According to DFT-r2SCAN, caesium hexafluorohafnate (Fm-3m, #225) has a cell volume V (36 atoms) of 782.3 Å³.
At the PET-MAD-S 1.6 (machine-learned potential) level, CsHS (I4mm) shows a unit-cell volume (Z = 2) of 195.8 Å³ and a volume per atom of 32.63 Å³.
According to MACE-MPA-0 (machine-learned potential), Fe3Ni (P4/mmm) has a volume of the conventional unit cell (4 atoms) of 47.05 Å³ and a volume per atom of 11.76 Å³.
According to GFN1-xTB (tight binding), Sn5Ge3 (P-43m) has a cell volume of 236.8 Å³, a number of formula units Z of 1 and a volume per atom of 29.60 Å³.
At the MACE-MPA-0 (machine-learned potential) level, InTl2GaSe4 (P2/m) shows a cell volume of 212.6 Å³, a number of formula units Z of 1 and a volume per atom of 26.58 Å³.
According to DFT-r2SCAN, silver metaborate (Cc, #9) has a conventional cell volume of 228.3 Å³ and a number of formula units Z of 4.
According to vdW-DF3-opt2, corundum-type V2O3 (R-3c) has a unit cell volume (hexagonal axes) of 285.9 Å³, a number of formula units Z of 6 and a volume per atom of 9.530 Å³.
At the B3LYP level, rock-salt EuS (Fm-3m) shows a unit cell volume of 221.5 Å³, a number of atoms in the cell of 8 and a volume per atom of 27.69 Å³.
According to DFT-r2SCAN, HfRhPtIn intermetallic (I-4m2, #119) has a conventional cell volume of 136.2 Å³ and a number of formula units Z of 2.
According to DFT-r2SCAN, ZrCu intermetallic (Cmcm, #63) has a unit cell volume (8 atoms) of 139.2 Å³.
According to r2SCAN+rVV10, dicesium tin hexaiodide (Fm-3m, #225) has a volume of the conventional unit cell of 1566 Å³, a number of atoms in the cell of 36 and a volume per atom of 43.51 Å³.
At the DFT-r2SCAN level, Ca7Ce8Re8CuH48 (R3m, #160) shows a unit cell volume (hexagonal axes) of 2350 Å³ and a number of formula units Z of 3.